{"formula": "Ca3InN", "sg": "Pm-3m", "xc": "r2SCAN+rVV10", "total magnetic moment per atom [Bohr magnetons per atom]": 0.0}
{"formula": "NaCu3O4", "sg": "Pm-3n", "xc": "r2SCAN", "remark": "the magnetic order is undecided", "total magnetic moment per atom [Bohr magnetons per atom]": 0.0}
{"formula": "ThO(CN2)", "sg": "C2/m", "xc": "r2SCAN", "total magnetic moment per atom [Bohr magnetons per atom]": 0.0}
{"formula": "Y3HgInBr12", "sg": "C2", "xc": "r2SCAN+rVV10", "total magnetic moment per atom [Bohr magnetons per atom]": 0.0}
{"formula": "TlIrCl6", "sg": "R-3m", "xc": "rev-vdW-DF2", "total magnetic moment per atom [Bohr magnetons per atom]": 0.0}
{"formula": "spinel CdCo2O4", "xc": "r2SCAN+U", "total magnetic moment per atom [Bohr magnetons per atom]": 0.0}
{"formula": "BiTeCl", "sg": "P21/m", "xc": "r2SCAN+rVV10", "total magnetic moment per atom [Bohr magnetons per atom]": 0.0}
{"formula": "Rb2NaLuBr6", "sg": "P21/c", "xc": "r2SCAN+rVV10", "total magnetic moment per atom [Bohr magnetons per atom]": 0.0}
{"formula": "NbH", "sg": "Fm-3m", "xc": "r2SCAN", "total magnetic moment per atom [Bohr magnetons per atom]": 0.0}
{"formula": "MnBe3", "sg": "Cmmm", "xc": "PBE", "total magnetic moment per atom [Bohr magnetons per atom]": 0.0}
{"formula": "MnFe2Pd", "sg": "Fm-3m", "xc": "r2SCAN", "total magnetic moment per atom [Bohr magnetons per atom]": 2.5}
{"formula": "Ir3Zn", "sg": "P-6m2", "xc": "r2SCAN", "total magnetic moment per atom [Bohr magnetons per atom]": 0.0}
{"formula": "UAs", "sg": "R-3m", "xc": "r2SCAN", "remark": "the magnetic order is undecided", "total magnetic moment per atom [Bohr magnetons per atom]": 1.4}
{"formula": "KLiMn2O4", "sg": "P21/m", "xc": "r2SCAN+U+rVV10", "total magnetic moment per atom [Bohr magnetons per atom]": 0.0}
{"formula": "LuTaC2", "sg": "R-3m", "xc": "r2SCAN", "total magnetic moment per atom [Bohr magnetons per atom]": 0.0}
{"formula": "Mg5I2O12", "sg": "R-3", "xc": "r2SCAN", "total magnetic moment per atom [Bohr magnetons per atom]": 0.0}
{"formula": "Cs3V2O5F4", "sg": "P1", "xc": "r2SCAN", "total magnetic moment per atom [Bohr magnetons per atom]": 0.0}
{"formula": "HSF", "sg": "P21", "xc": "r2SCAN", "total magnetic moment per atom [Bohr magnetons per atom]": 0.0}
{"formula": "Mg2Cd2TeS3", "sg": "Pmc21", "xc": "r2SCAN+rVV10", "total magnetic moment per atom [Bohr magnetons per atom]": 0.0}
{"formula": "Y2NI2", "sg": "P-3m1", "xc": "r2SCAN+rVV10", "total magnetic moment per atom [Bohr magnetons per atom]": 0.0}
{"formula": "V7O8", "sg": "C2", "xc": "r2SCAN+U", "total magnetic moment per atom [Bohr magnetons per atom]": 0.2}
{"formula": "SrMgZnTe", "sg": "F-43m", "xc": "r2SCAN+rVV10", "remark": "the magnetic order is undecided", "total magnetic moment per atom [Bohr magnetons per atom]": 0.1}
{"formula": "NaNi2FeO6", "sg": "Cmcm", "xc": "r2SCAN", "total magnetic moment per atom [Bohr magnetons per atom]": 0.1}
{"formula": "DyRhSi", "sg": "Pnma", "xc": "PBE", "remark": "4f moments left out", "total magnetic moment per atom [Bohr magnetons per atom]": 0.0}
{"formula": "Ag4Tl3", "sg": "R-3m", "xc": "r2SCAN", "total magnetic moment per atom [Bohr magnetons per atom]": 0.0}
{"formula": "Pt2Ge", "sg": "I4/mmm", "xc": "r2SCAN", "total magnetic moment per atom [Bohr magnetons per atom]": 0.0}
{"formula": "Rb2AgMn3F12", "sg": "R-3m", "xc": "r2SCAN", "total magnetic moment per atom [Bohr magnetons per atom]": 0.7}
{"formula": "BaTe2", "sg": "I4/mcm", "xc": "r2SCAN+rVV10", "total magnetic moment per atom [Bohr magnetons per atom]": 0.0}
{"formula": "BaVO3F", "sg": "Pnma", "xc": "r2SCAN", "total magnetic moment per atom [Bohr magnetons per atom]": 0.0}
{"formula": "Mn2SeS", "sg": "Pmc21", "xc": "HSE06", "total magnetic moment per atom [Bohr magnetons per atom]": 0.0}
{"formula": "Cs6Cu2F9", "sg": "Cm", "xc": "PBE", "total magnetic moment per atom [Bohr magnetons per atom]": 0.1}
{"formula": "FeIrSi", "sg": "P-62m", "xc": "r2SCAN", "total magnetic moment per atom [Bohr magnetons per atom]": 1.0}